DFT results

r²SCAN gives Ga₁₂PdMg₃ in #123 a ρλ along the worst axis of 10.5 ×10⁻¹⁶ Ω m².

r²SCAN gives PtY₈Se₃S₄ in #166 a ρλ along the worst axis of 44.8 ×10⁻¹⁶ Ω m².

r²SCAN predicts that ZnRhZr₂ in #123 has a ρλ along the worst axis of 12.4 ×10⁻¹⁶ Ω m².

r²SCAN gives ScMg2Rh in I4/mmm a ρλ along the worst axis of 17.9 ×10⁻¹⁶ Ω m².

r²SCAN gives Ru₆Ta₅Sb in #71 a ρλ along the worst axis of 30.1 ×10⁻¹⁶ Ω m².

r²SCAN predicts that Al₃Ga₄Zn₄ in #2 has a ρλ along the worst axis of 11.3 ×10⁻¹⁶ Ω m².

r²SCAN gives EuCu2Ga3 in P6/mmm a ρλ along the worst axis of 16.9 ×10⁻¹⁶ Ω m².

r²SCAN predicts that Au3ZnSb2 in I4/mmm has a ρλ along the worst axis of 9.48 ×10⁻¹⁶ Ω m².

r²SCAN+rVV10 gives RhLa₂Te in #166 a ρλ along the worst axis of 21.2 ×10⁻¹⁶ Ω m².

r²SCAN gives Cd₃TlO₄ in #31 a ρλ along the worst axis of 43.2 ×10⁻¹⁶ Ω m².

r²SCAN predicts that Ga₄Mn₂Y in #139 has a ρλ along the worst axis of 27.9 ×10⁻¹⁶ Ω m².

r²SCAN predicts that NiCu in Pmmn has a ρλ along the worst axis of 10.8 ×10⁻¹⁶ Ω m².

r²SCAN predicts that Pt5SiSb in P4/mmm has a ρλ along the worst axis of 20.5 ×10⁻¹⁶ Ω m².

r²SCAN predicts that Os₃U₂Si₅ in #15 has a ρλ along the worst axis of 90.7 ×10⁻¹⁶ Ω m².

r²SCAN gives FeRh8 in I4/mmm a ρλ along the worst axis of 7.59 ×10⁻¹⁶ Ω m² and a current spin polarization of -10 %.

r²SCAN predicts that SnMgNd in #139 has a ρλ along the worst axis of 48.0 ×10⁻¹⁶ Ω m².

r²SCAN+rVV10 predicts that AgSnSb2Te4 in P2/m has a ρλ along the worst axis of 15.3 ×10⁻¹⁶ Ω m².

r²SCAN gives InPtMg₂Sr in #107 a ρλ along the worst axis of 12.7 ×10⁻¹⁶ Ω m².

r²SCAN gives In₅Rh₆La in #65 a ρλ along the worst axis of 30.6 ×10⁻¹⁶ Ω m².

r²SCAN predicts that FeCu6Zn5 in Cmmm has a ρλ along the worst axis of 11.8 ×10⁻¹⁶ Ω m² and a current spin polarization of 62 %.

r²SCAN predicts that AlWSi in #153 has a ρλ along the worst axis of 23.9 ×10⁻¹⁶ Ω m².

r²SCAN gives Ir₃Sr in #166 a ρλ along the worst axis of 18.1 ×10⁻¹⁶ Ω m².

r²SCAN predicts that Pt₅PdRh₄ in #123 has a ρλ along the worst axis of 9.72 ×10⁻¹⁶ Ω m² and a current spin polarization of -2 %.

r²SCAN predicts that Al₄Rh₃ in #166 has a ρλ along the worst axis of 18.4 ×10⁻¹⁶ Ω m².

r²SCAN gives HfSc₂Se₄ in #65 a ρλ along the worst axis of 21.5 ×10⁻¹⁶ Ω m².

r²SCAN gives ZnMg₁₁Sr in #12 a ρλ along the worst axis of 21.4 ×10⁻¹⁶ Ω m².

r²SCAN gives Pd2InSn2 in Pmmn a ρλ along the worst axis of 22.9 ×10⁻¹⁶ Ω m².

r²SCAN gives Mo₂Ho₂C₃ in #12 a ρλ along the worst axis of 44.5 ×10⁻¹⁶ Ω m².

r²SCAN predicts that C14 MoBe2 in P63/mmc has a ρλ along the worst axis of 18.8 ×10⁻¹⁶ Ω m².

r²SCAN gives SnV₄C₂As in #187 a ρλ along the worst axis of 23.6 ×10⁻¹⁶ Ω m² and a current spin polarization of -9 %.

r²SCAN predicts that CaAu6In2 in C2/m has a ρλ along the worst axis of 21.4 ×10⁻¹⁶ Ω m².

r²SCAN predicts that Zn₂Pt₄Rh₃ in #12 has a ρλ along the worst axis of 20.6 ×10⁻¹⁶ Ω m² and a current spin polarization of 3 %.